Calculated properties

Task: estimate the MS-B86bl result for ScTi$_2$Fe$_3$ (space group P4/mmm) (remark: doubtful: it includes the strain energy of another functional's geometry).
Answer: ΔE$_f$ -0.3 eV atom⁻¹

Q: What does DFT-r2SCAN give for BaCaP$_4$O$_{12}$ (space group P2$_1$/c)?
A: The 1D u$_{rms}$(Ba) at 0 K is 0.039 angstrom, the 1D u$_{rms}$(Ca) at 0 K is 0.048 angstrom, the 1D u$_{rms}$(P) at 0 K is 0.043 angstrom and the 1D u$_{rms}$(O) at 0 K is 0.063 angstrom.

Task: estimate the DFT-r2SCAN result for V$_4$SiC$_3$ (space group P6$_3$/mmc).
Answer: ΔE$_f$ -0.6 eV atom⁻¹

Task: estimate the r2SCAN with HSE06 band edges result for a substitutional Mn impurity at the Al site (MnAl) in alpha-alumina (space group R$\bar{3}$c) (remark: further charges may be stable).
Answer: E(+/0) - E$_{VBM}$ 3.30 eV, E$_{CBM}$ - E(+/0) 4.80 eV, E(0/-) - E$_{VBM}$ 4.26 eV and E$_{CBM}$ - E(0/-) 3.83 eV

Q: What does r2SCAN+rVV10 give for (ClO$_2$)GeF$_5$ (space group C222$_1$)?
A: The cell volume per atom is 13 A^3/atom.

Q: What does DFT-r2SCAN give for Ti$_2$CoIr$_2$CuGa$_2$ (space group P$\bar{4}$m2)?
A: The incompressibility is 202 GPa.

Task: estimate the CAM-B3LYP result for orthorhombic LaFeO3 (space group Pnma) (on the r2SCAN+U structure).
Answer: calculated energy band gap 6.7 eV

Q: What does r2SCAN+rVV10 with HSE06 band edges give for N on Se's site in CuAlSnSe4 (space group I-4) (remark: further charges may be stable)?
A: The zero-phonon line for electron capture in charge state 0 is 1.01 eV, the Franck–Condon shift for electron capture at charge 0 is 0.18 eV, the average phonon energy for electron capture in charge state 0 is 43 meV, the lower limit of the Huang-Rhys parameter for electron capture at q = 0 is 4.3, the configuration-coordinate crossing-point barrier for electron capture by the 0 charge state is 0.94 eV and the vertical emission energy for radiative electron capture by the 0 state is 0.83 eV.

Task: estimate the r2SCAN+rVV10 result for BrO2STl (space group #59).
Answer: O NQCC (absolute value) 5.92 MHz and maximum oxygen nuclear quadrupole resonance (NQR) frequency 1.72 MHz

Task: estimate the r2SCAN+rVV10 result for Fr2ReBr6 (space group Fm-3m).
Answer: cell volume per atom 35 A^3/atom

Q: What does r2SCAN+SOC give for holes in Ba3Ga3TaSi2O14 (space group P321) (remark: The holes are so heavy that they may hop rather than move in bands, which the calculation assumes)?
A: The thermoelectric power at 900 K and a carrier density of 1e+18 cm⁻³ is 821 μV K⁻¹, the thermoelectric power at 900 K and a carrier density of 1e+19 cm⁻³ is 622 μV K⁻¹, the thermoelectric power at 900 K and a carrier density of 1e+20 cm⁻³ is 424 μV K⁻¹ and the thermoelectric power at 900 K and a carrier density of 1e+21 cm⁻³ is 227 μV K⁻¹.

Task: estimate the r2SCAN+U result for orthorhombic GdTiO$_3$ (remark: without LO-TO splitting).
Answer: maximum zone-center phonon frequency (no LO-TO splitting) 640 cm⁻¹